| Compound | Space group | System | Theory | Result |
|---|---|---|---|---|
| Zn$_{6}$S$_{2}$Te$_{3}$Se | P1 | - | HSE | mixing enthalpy with respect to Cc Zn$_{3}$SSe$_{2}$ and Cc Zn$_{3}$STe$_{2}$ 7.584 meV per atom |
| Mg$_{3}$B$_{7}$O$_{13}$S | I-4c2 | - | r²SCAN | site-projected magnetic moment of S 0.64 μ_B |
| Pt$_{2}$O$_{3}$ | Cmmm | - | r²SCAN | 5d-projected local density of states at the Fermi level per eV per platinum atom 0.52; 2p-projected local density of states at the Fermi level per eV per oxygen atom 0.16 |
| Ta6C3N | R3 | - | PET-MAD-S 1.6 (machine-learned potential) | compression modulus 235 GPa |
| SrCu$_{2}$SiS$_{3}$Se | P1 | - | r2SCAN0+SOC | V/N 21 A^3/atom |
| ZnBeO$_{2}$ | I-42d | at a temperature of 300 K | r²SCAN | a-axis lattice thermal conductivity of a single 100 nm grain 11 W/m-K; lattice thermal conductivity along the b axis within a single 100 nm grain 11 W/m-K; single-grain lattice thermal conductivity κ$_{l}$ (c axis, 100 nm grain) 11 W/m-K |
| La$_{3}$ZnO | Cmcm | - | r2SCAN+rVV10 | compression modulus 58 GPa |
| TiNb2 | Cmcm | +1% biaxial strain in the (100) plane | GGA-PBEsol | V/N 17 A^3/atom |
| TlCu$_{3}$S$_{2}$ | C2/m | - | r²SCAN | V/N 18 A^3/atom |
| layered perovskite K$_{2}$MnF$_{4}$ | - | - | r2SCAN with spin–orbit coupling | MCA constant 0.054 MJ/m³; magnetic anisotropy energy (MAE) 0.039 meV per magnetic atom |
| BaZnPF | P4/nmm | - | DD-RSH-CAM with spin-orbit coupling | theoretical band gap E$_{g}$ 1.7 eV |
| ZnS$_{2}$O$_{7}$ | P-1 | at a temperature of 300 K | r²SCAN | median phonon group velocity (heat-carrying modes) 2.5 km s⁻¹ |